Computed values

Calculations on Tm$_{2}$Fe$_{3}$Si$_{5}$ (space group P4/mnc) with r2SCAN meta-GGA yield a volume of the conventional unit cell (Z = 4) of 567.6 Å³.
Calculations on Rb2NiPbO4 (space group P2/m) with GGA-PBEsol yield a volume of the conventional unit cell of 118.2 Å³ and a number of atoms in the cell of 8.
With r2SCAN meta-GGA, we obtain for Ti$_{2}$PdSi$_{3}$ (space group C222) a volume of the conventional unit cell (24 atoms) of 349.0 Å³.
With r2SCAN meta-GGA, we obtain for NaLiO (space group F-43m) a volume of the conventional unit cell (12 atoms) of 137.8 Å³ and a volume per atom of 11.48 Å³.
With GGA-PBEsol, we obtain for ordered Hg$_{0.25}$Zn$_{0.75}$S$_{0.5}$Te$_{0.5}$ (space group P3m1) a volume of the conventional unit cell (16 atoms) of 401.4 Å³.
With optB88-vdW, we obtain for orthorhombic CaCl$_{2}$ (space group Pnnm) a volume of the conventional unit cell (Z = 2) of 164.8 Å³.
With PET-OMAD-S (machine-learned potential), we obtain for SrPd2Ge2 (space group I4/mmm) a volume of the conventional unit cell (10 atoms) of 193.9 Å³.
Calculations on Ni$_{2}$AgSn (space group Ama2) with r2SCAN meta-GGA yield a volume of the conventional unit cell (16 atoms) of 232.4 Å³.
With PET-MAD-S 1.6 (machine-learned potential), we obtain for WCu$_{6}$Al$_{5}$ (space group Cmmm) a volume of the conventional unit cell of 316.2 Å³ and a number of atoms in the cell of 24.
Calculations on Hf5In2 (space group C2/m) with MACE-MPA-0 (machine-learned potential) yield a volume of the conventional unit cell (14 atoms) of 310.2 Å³.
With r2SCAN meta-GGA, we obtain for Tl3Cu2O4 (space group C2/c) a volume of the conventional unit cell of 625.0 Å³ and a number of formula units Z of 4.
With OFR2, we obtain for MgCd$_{2}$Se$_{3}$ (space group P6$_{3}$mc) a volume of the conventional unit cell (Z = 2) of 329.0 Å³.